DFT results

Zn₄SeS₃ [P3m1] by r2SCAN+rVV10 → volume of the conventional unit cell 160.9 Å³, number of formula units Z 1, volume per atom 20.11 Å³